{"compound": "CuBe2BS4", "space_group": "#82", "system": "temperature: 300", "method": "Boltzmann equation in the hybrid HSE06", "average lattice thermal conductivity at 300 K (HSE06) [W/m·K]": 23.0, "lowest principal lattice thermal conductivity (LTC) at 300 K from an HSE06 phonon BTE calculation [W/m·K]": 21.27, "κL anisotropy (max/min) at 300 K from the HSE06 phonon BTE": 1.12, "average phonon linewidth-to-frequency ratio at 300 K from the Boltzmann transport equation with HSE06 [%]": 0.75, "proportion of lattice thermal conductivity due to interband phonon tunnelling at 300 K (Boltzmann transport, HSE06) [%]": 0.58}